Computed values

- cubic TiTaFe₄ (F4̄3m): r2SCAN meta-GGA unscreened plasma frequency 3.56 eV, root-mean-square Fermi velocity 3.14 ×10⁵ m/s, product of resistivity and mean free path 12.7 ×10⁻¹⁶ Ω m², transport spin polarization P_t -11 %
- orthorhombic ScTe₂ (Immm): r2SCAN+rVV10 magnetization M 0.00 μ_B/atom
- kyanite (Al₂SiO₅) (P1̄): HSE06 hybrid DFT theoretical bandgap 7.70 eV; vs expt.: band gap 9.4 eV (kyanite, 300 K, normal-incidence specular reflectance)
- YSc4In15 (P4/mmm): r2SCAN meta-GGA elastic constant C11 101 GPa, elastic constant C12 43.9 GPa, elastic constant C13 44.8 GPa, elastic constant C33 102 GPa, elastic constant C44 23.5 GPa, elastic constant C66 22.6 GPa
- hexagonal Sc₄ZnC₂Bi (P6̄m2): r2SCAN meta-GGA unscreened plasma frequency 3.60 eV, root-mean-square Fermi velocity 4.56 ×10⁵ m/s, product of resistivity and mean free path 23.2 ×10⁻¹⁶ Ω m², min. plasma freq. 0.53 eV, max. plasma freq. 4.39 eV, product of resistivity and electron mean free path along the most favourable axis 15.8 ×10⁻¹⁶ Ω m²
- orthorhombic CaLaAlSiN₄ (Pca2₁): HSE06 hybrid DFT volume 13.1 A^3/atom
- film of GaSb(110) (F4̄3m) on Gd₂O₃(110) (Ia3̄): r2SCAN+rVV10 with HSE06 band edges (remark: 4f levels left out) E_v(GaSb) - E_v(Gd₂O₃) 2.46 eV, E_c(GaSb) - E_c(Gd₂O₃) -2.32 eV
- rhombohedral Zn₂GaCr₃Se₈ (R3̄m): r2SCAN meta-GGA formation energy relative to the convex hull 34 meV atom⁻¹, energy of cohesion 3.41 eV per atom, ρ 5.55 g cm⁻³
- rhombohedral Cs₂RaZn₃F₁₂ (R3̄m): HSE06 hybrid DFT theoretical band gap in one spin channel 8.12 eV
- hexagonal TaRu₃ (P6̄m2): r2SCAN meta-GGA zero-point lattice expansion ΔV/V 0.24 % of volume, 300 K volume 14.73 A^3/atom, density at 300 K 13.65 g cm⁻³, bulk modulus without zero-point or thermal effects 283 GPa, 0 K bulk modulus 280 GPa, 300 K bulk modulus 276 GPa
- orthorhombic MgFeInO₄ (Imma): r2SCAN+U shifted to the HSE06 gap refractive index along the a axis at 589 nm 1.98, RI at 589 nm (along b) 2.02, refractive index n_c at 589 nm 2.01
- zinc-blende SiGe, vacancy–carbon complex (V_Si–C_Si), an ordered alloy: r2SCAN meta-GGA (remark: C_Si–v_Si(0) can rearrange into a lower defect; C_Si–v_Si can rearrange into a lower defect; C_Si(0) can rearrange into a lower defect) pairing energy for C_Si⁰ + V_Si⁰ -> (C_Si–V_Si)⁰ (positive = bound) 0.11 eV